Crystal & Space group & Case & Method & Site-averaged nickel 2p3/2 XPS binding energy calculated with a core hole [eV] & Maximum Ni 2p3/2 BE difference between sites [eV] \\
\hline
orthorhombic AlNi$_{4}$Nd & Cmmm, orthorhombic & element: Ni & r²SCAN, with a core hole & 852.27 & 0.03 \\